{"formula": "F3 N2 P1 Sr6", "sg": "C2/m, #12", "xc": "r2SCAN", "remark": "has imaginary modes", "frequency of the most unstable phonon mode [cm⁻¹]": -83, "highest phonon frequency ω_max [cm⁻¹]": 427, "maximum ω_LO(Γ) [cm⁻¹]": 426}
{"formula": "B2 Ge1 Hf1 O6", "sg": "R3̄, #148", "xc": "r2SCAN", "remark": "has imaginary modes", "frequency of the most unstable phonon mode [cm⁻¹]": -128, "highest phonon frequency ω_max [cm⁻¹]": 1364, "maximum ω_LO(Γ) [cm⁻¹]": 1364}
{"formula": "Ag1 F2 O2 P1", "sg": "C2/c, #15", "xc": "r2SCAN", "remark": "has imaginary modes", "frequency of the most unstable phonon mode [cm⁻¹]": -20, "highest phonon frequency ω_max [cm⁻¹]": 1270}
{"formula": "Ag1 F11 Pd1 Ti2", "sg": "C2/m, #12", "xc": "r2SCAN", "remark": "has imaginary modes", "frequency of the most unstable phonon mode [cm⁻¹]": -25, "highest phonon frequency ω_max [cm⁻¹]": 736, "maximum ω_LO(Γ) [cm⁻¹]": 736}
{"formula": "As1 S3 Si1", "sg": "C2/m, #12", "xc": "r2SCAN+rVV10", "remark": "has imaginary modes", "frequency of the most unstable phonon mode [cm⁻¹]": -108, "highest phonon frequency ω_max [cm⁻¹]": 584}